Computed values

formula  symmetry  case  method  remark  result
AmUSr2O6  P21/c  -  r²SCAN+U shifted to the HSE06 gap  -  onset of direct absorption at 1 per μm 3.02 eV; calculated onset above band gap 0.13 eV; onset of direct absorption at 10 per μm 3.11 eV; direct absorption at 589 nm 0.00 per μm; efficiency of an ideal solar cell 0.5 μm thick by direct absorption 3.0 %
AuPtPdSc  I-4m2  -  r2SCAN  -  shear modulus 65.5 GPa; Young's modulus 174 GPa; Poisson ratio 0.33; density 13.7 g/cm³; hydrostatic bulk modulus 168 GPa; universal anisotropy index 0.60
Zr2Hf6N  Fm-3m  -  r2SCAN  -  reflectance (450 nm) 47 %; reflectance (550 nm) 58 %; reflectance (633 nm) 59 %; reflectance (650 nm) 60 %
Zn4CsP2As  P4/mmm  -  r²SCAN+rVV10  -  mean electron effective mass 0.22 m_e
wurtz-kesterite SnZnLi2Se4  -  Sn_Zn defect  r²SCAN with HSE06 band edges  -  transition level above valence band (+2/+1) 1.16 eV; transition level below conduction band (+2/+1) 1.42 eV; transition level above valence band (+1/0) 1.41 eV; transition level below conduction band (+1/0) 1.16 eV; transition level above valence band (0/-1) 2.42 eV; transition level below conduction band (0/-1) 0.16 eV
zircon (ZrSiO4)  -  (F_O + P_Si) complex  HSE06  some electrons of F_O–P_Si(-4) may be the host's own  metastable transition level above valence band (-3/-4) 5.59 eV; metastable transition level below conduction band (-3/-4) 0.86 eV
amorphous InGaZnO4  -  interstitial C, mean over sites  HSE06  this method missed its lab check; a learned potential made the glass; only 3 of 6 sites gave a value  vertical level above valence band (charge -2 to -1) 2.09 eV; vertical level below conduction band (charge -2 to -1) 0.61 eV
(110)-oriented ZnCo4 surface  I4/m  7.8 Å film  r2SCAN  -  density of states within about 0.2 eV of the Fermi level 0.735 states/eV per atom; spin polarisation near the Fermi level -61.17 %; largest spin moment on one atom 2.079 μB